Simulation summary

Formula  Space group  Functional  Largest purely electronic Pockels coefficient rel [pm/V]
KAg2AsO4  I-42m  DFT-r2SCAN  2.18